First-principles data

| Crystal | Space group | System | Theory | Remark | Average electron effective mass [m0] |
|---|---|---|---|---|---|
| C₃₈H₄₀Cl₆N₆O₂S₂ | P-1 | under an applied pressure of 0.5 GPa | r2SCAN+D3(BJ) | doubtful | 0.98 |
| potassium tellurate | I4/mmm | - | TASK | - | 0.86 |